{"formula": "Pb₃ZnSeTe₃", "sg": "#6", "xc": "r2SCAN meta-GGA", "remark": "without LO-TO splitting", "ω_max(Γ) [1/cm]": 209}
{"formula": "Ca₇In₃N₂", "sg": "#65", "xc": "r2SCAN meta-GGA", "reflectance (λ = 450 nm) [%]": 36, "reflectance (λ = 550 nm) [%]": 40, "reflectance (λ = 633 nm) [%]": 33, "reflectance (λ = 650 nm) [%]": 34}
{"formula": "Ba₂Cu₄SnGe₃", "sg": "#115", "xc": "r2SCAN meta-GGA", "density of states at the Fermi energy [per eV per atom]": 0.45}
{"formula": "NaBeAs", "sg": "P63/mmc", "case": "at 600 K", "xc": "r2SCAN meta-GGA", "frequency at 50% cumulative lattice thermal conductivity for 100 nm grains [1/cm]": 106, "frequency at 90% cumulative lattice thermal conductivity for 100 nm grains [1/cm]": 347}
{"formula": "YMg₂GeN", "sg": "#123", "xc": "r2SCAN meta-GGA", "remark": "metallic, and in good metals electrons carry most of the heat", "B/G": 1.21, "longitudinal wave speed cL [km/s]": 6.81, "shear wave velocity [km/s]": 4.27, "average acoustic velocity [km/s]": 4.70, "θD [K]": 543, "theoretical minimum κL [W/m-K]": 1.3}
{"formula": "BaEuMgSb2", "sg": "Cmc21", "xc": "r2SCAN+rVV10", "Drude plasma energy ħΩ_p [eV]": 0.40, "Fermi velocity vF (rms) [×10⁵ m/s]": 1.59, "ρλ [×10⁻¹⁶ Ω m²]": 589, "minimum plasma frequency [eV]": 0.25, "maximum Drude plasma frequency [eV]": 0.53, "electrical resistivity times electron mean free path (ρ·λ) for transport along the best axis [×10⁻¹⁶ Ω m²]": 404}
{"formula": "Ba2SeS", "sg": "I41/amd", "xc": "HSE06 hybrid DFT", "optical dielectric constant": 4.49, "index of refraction (n)": 2.12, "birefringence": 0.001, "R (below Eg)": 0.129, "clamped-ion polarisability [Å³ per formula unit]": 17.6}
{"formula": "SiC", "sg": "#156", "case": "aluminum atom occupying a carbon lattice site, 1c site (2/3, 1/3, 0.95)", "xc": "r2SCAN with HSE06 band edges", "no-phonon line energy for hole trapping by the defect in charge state -1 [eV]": 2.00, "Franck–Condon shift for hole capture at charge -1 [eV]": 0.37, "mean phonon energy of the q → q + 1 hole-capture transition with q = -1 [meV]": 78, "emission peak energy for radiative hole capture in charge state -1 [eV]": 1.63}
{"formula": "beta-Ga₂O₃", "sg": "#12", "case": "carbon-lithium pair (C_{O}–Liᵢ)", "xc": "HSE06 hybrid DFT", "remark": "the host may rearrange around C_O–Li_i(+3)", "(+3/+1) thermodynamic transition level above the valence band edge [eV]": 1.93, "(+3/+1) thermodynamic transition level below the conduction band edge [eV]": 2.26}
{"formula": "Cs4HgSb2", "sg": "R-3m", "xc": "r2SCAN+rVV10", "energy above the convex hull [meV/atom]": 0.0, "E_coh [eV/atom]": 1.94, "ρ [g cm⁻³]": 4.33, "ΔHf (incl. SOC) [eV/atom]": -0.606}
{"formula": "HfZrTi₆N₈", "sg": "#69", "xc": "DFT-LDA", "density of states N(E) averaged over approximately EF ± 0.4 eV [states/eV per atom]": 0.408}
{"formula": "Cs₂(AsF₆)Cl", "sg": "#166", "xc": "r2SCAN meta-GGA", "average Cs Bader charge [e]": 0.92, "average As Bader charge [e]": 3.26, "average Cl Bader charge [e]": -0.86, "average F Bader charge [e]": -0.71}